DFT results

| Compound | Symmetry | Theory | Bulk over shear modulus | Longitudinal sound speed [km/s] | Transverse sound speed [km/s] | Mean sound speed [km/s] | Debye temperature [K] | Minimum lattice thermal conductivity [W/(m K)] |
|---|---|---|---|---|---|---|---|---|
| orthorhombic PbMn$_{3}$(PO$_{4}$)$_{3}$ | Imma, no. 74 | r2SCAN+U | 2.27 | 6.11 | 3.22 | 3.60 | 461 | 1.3 |